With r2SCAN with HSE06 band edges, we obtain for ScSi on an AlN(0001) substrate (remark: this method failed its lab check) an n-type Schottky barrier height of 2.18 eV and a p-type Schottky barrier height of 3.43 eV. Calculations on Hf5Te4(110) (I4/m)/Bi2Ti4O11(100) (C2/c) with r2SCAN+rVV10 with HSE06 band edges (remark: this method failed a lab check: a barrier's change between two metals on one substrate) yield an n-type Schottky barrier height of 0.454 eV and a p-type Schottky barrier height of 3.10 eV. Calculations on NbN(10-10) (P-6m2)/CaCN2(01-12) (R-3m) with r2SCAN+rVV10 with HSE06 band edges (remark: this method failed a lab check: a barrier's change between two metals on one substrate) yield an n-type Schottky barrier height of 3.46 eV and a p-type Schottky barrier height of 1.39 eV. Calculations on 1L-SnSe supported on Ag(100) with r2SCAN+rVV10 with HSE06 band edges (remark: this method failed a lab check: a barrier's change between two contacts, against spectra) yield an n-type Schottky barrier height of 0.580 eV and a p-type Schottky barrier height of 0.965 eV. Calculations on Hf2Au on a 3C-SiC(110) substrate with r2SCAN with HSE06 band edges (remark: this method failed its lab check) yield an n-type Schottky barrier height of 0.64 eV and a p-type Schottky barrier height of 1.58 eV. Calculations on CuAl2(211) (I4/mcm)/HfO2(110) (Pca2_1) with r2SCAN+rVV10 with HSE06 band edges (remark: this method failed a lab check: a barrier's change between two metals on one substrate) yield an n-type Schottky barrier height of 1.63 eV and a p-type Schottky barrier height of 4.41 eV. Calculations on Rh(111) (Fm-3m)/GaF3(01-12) (R-3c) with r2SCAN+rVV10 with HSE06 band edges (remark: this method failed a lab check: a barrier's change between two metals on one substrate) yield an n-type Schottky barrier height of 0.49 eV and a p-type Schottky barrier height of 7.27 eV. Calculations on Al(100) (Fm-3m)/PbI2(0001) (P6_3mc) [4H polytype] with r2SCAN+rVV10 with HSE06 band edges (remark: this method failed a lab check: a barrier's change between two metals on one substrate) yield an n-type Schottky barrier height of -0.112 eV and a p-type Schottky barrier height of 2.31 eV.